Calculated properties

[r²SCAN+rVV10, harmonic] MgSi2B2O8 (P-1, no. 2): ω_upper/ω_lower of the lowest phonon gap (r2SCAN, 1 if none) = 1.02, vibrational zero-point energy at the r²SCAN level = 109.7 meV/atom, r2SCAN vibrational entropy at 298 K = 133 J/(mol K)